Calculated properties

At the r2SCAN meta-GGA level, the (01-12) surface of In2(CN2)3 [R-3c] shows a surface energy of 0.49 J/m2. According to r2SCAN meta-GGA, the La3SbO7(2 2 1) surface [Cmcm, #63] has a surface energy of 1.29 J/m2. According to HSE06 hybrid DFT, the BaGd2PdO5(1 0 1) surface [P4/mbm, #127] (6.5 Å thick) (remark: doubtful: it includes the strain energy of another functional's geometry) has a surface energy of 1.16 J/m2. According to r2SCAN+rVV10, the (010) surface of Zr2Ti3Ni2 [C2/m] (9.7 Å film) has a surface energy of 2.32 J/m2. According to r2SCAN meta-GGA, the Be2Si2As3P(2 0 -1) surface [C2, #5] has a surface energy of 1.13 J/m2. At the r2SCAN+rVV10 level, the Ca3SnSe4(01-15) surface [R-3m, #166] shows a surface energy of 0.54 J/m2. At the r2SCAN+rVV10 level, the FeNb4V3Se20(2 0 -3) surface [Pm, #6] shows a surface energy of 0.27 J/m2. According to r2SCAN+rVV10, the BaMgP2(0 0 1) surface [Pnma, #62] (remark: may be polar) has a surface energy of 0.85 J/m2. At the GGA-PBEsol level, the BaFe2Si2(1 0 1) surface [I4/mmm, #139] (7.6 Å thick) shows a surface energy of 1.17 J/m2. At the r2SCAN+rVV10 level, the wurtzite AlSb(10-10) surface [P63mc, #186] (AlSb termination above AlSb) shows a surface energy of 0.67 J/m2. According to r2SCAN+rVV10, the (312) surface of Mg4CdTe5 [I-4] has a surface energy of 0.45 J/m2. According to r2SCAN meta-GGA, the CuPO3(1 1 0) surface [I-4, #82] has a surface energy of 0.32 J/m2. According to r2SCAN+rVV10, the Y3CSe2(01-12) surface [P-3m1, #164] has a surface energy of 0.89 J/m2. At the r2SCAN meta-GGA level, the T2-phase Nb5GeB2(0 0 1) surface shows a surface energy of 2.44 J/m2. At the r2SCAN meta-GGA level, the (010) surface of LaAsS3 [Pna21] (ending in S over 2 S) shows a surface energy of 0.49 J/m2. According to r2SCAN meta-GGA, the (110) surface of ErPtSb [F-43m] (ending in ErPtSb over ErPtSb) has a surface energy of 1.29 J/m2.